Computed values

| crystal | space group | theory | result |
|---|---|---|---|
| VCrKF₆ | F-43m, no. 216 | PBE | density 3.31 g/cc; cohesive energy per atom 4.59 eV atom⁻¹ |
| FeRbF₃ | P4/mmm, no. 123 | r²SCAN | density 4.55 g/cc; energy above the lowest-energy combination of other phases 10 meV atom⁻¹; cohesive energy per atom 4.28 eV atom⁻¹ |
| IrLaC | P2₁3, no. 198 | r²SCAN | density 11.24 g/cc; energy above the lowest-energy combination of other phases 230 meV atom⁻¹; cohesive energy per atom 6.55 eV atom⁻¹; total DOS at the Fermi energy 0.46 per eV per atom |
| FeOs₂Si | Fm-3m, no. 225 | r²SCAN | density 14.94 g/cc; energy above the lowest-energy combination of other phases 39 meV atom⁻¹; cohesive energy per atom 6.56 eV atom⁻¹; total DOS at the Fermi energy 0.55 per eV per atom |
| Al₃Re₂Ge | P4mm, no. 99 | PBE | density 9.99 g/cc; energy above the lowest-energy combination of other phases 39 meV atom⁻¹; cohesive energy per atom 5.18 eV atom⁻¹; total DOS at the Fermi energy 1.01 per eV per atom |
| Ti(SO3)(SO4) | P-3 | r²SCAN | density 2.80 g/cc; cohesive energy per atom 4.91 eV atom⁻¹ |
| SnNiGd | Pnma, no. 62 | r²SCAN | density 8.98 g/cc; cohesive energy per atom 4.63 eV atom⁻¹; total DOS at the Fermi energy 0.57 per eV per atom |
| NiPdTe | Pnma | r²SCAN | density 9.74 g/cc; cohesive energy per atom 3.91 eV atom⁻¹; total DOS at the Fermi energy 0.49 per eV per atom |
| BaFeCu2As2 | Cmcm | PBE | density 6.66 g/cc; energy above the lowest-energy combination of other phases 17 meV atom⁻¹; cohesive energy per atom 3.74 eV atom⁻¹; total DOS at the Fermi energy 0.43 per eV per atom |
| NbOsSn | F-43m | r²SCAN | density 11.07 g/cc; energy above the lowest-energy combination of other phases 73 meV atom⁻¹; cohesive energy per atom 6.03 eV atom⁻¹; total DOS at the Fermi energy 1.20 per eV per atom |
| Ru₂LaRbO₆ | R32, no. 155 | r²SCAN | density 7.01 g/cc; cohesive energy per atom 5.29 eV atom⁻¹; total DOS at the Fermi energy 0.26 per eV per atom |
| RaTeI | C2/m, no. 12 | r2SCAN+rVV10 | density 6.41 g/cc; energy above the lowest-energy combination of other phases -16 meV atom⁻¹; cohesive energy per atom 3.61 eV atom⁻¹ |
| GdScSb | P4/nmm | r²SCAN | density 6.83 g/cc; energy above the lowest-energy combination of other phases -42 meV atom⁻¹; cohesive energy per atom 4.52 eV atom⁻¹; total DOS at the Fermi energy 0.51 per eV per atom |
| Hg₈PtSr | P4/mmm, no. 123 | r²SCAN | density 12.77 g/cc; energy above the lowest-energy combination of other phases 108 meV atom⁻¹; cohesive energy per atom 1.28 eV atom⁻¹; total DOS at the Fermi energy 0.37 per eV per atom |
| BeCo₂ | I4/mcm, no. 140 | r²SCAN | density 7.43 g/cc; cohesive energy per atom 4.49 eV atom⁻¹; total DOS at the Fermi energy 0.72 per eV per atom |
| ZrBa₂TeO₆ | R-3, no. 148 | r²SCAN | density 6.35 g/cc; energy above the lowest-energy combination of other phases 147 meV atom⁻¹; cohesive energy per atom 5.61 eV atom⁻¹ |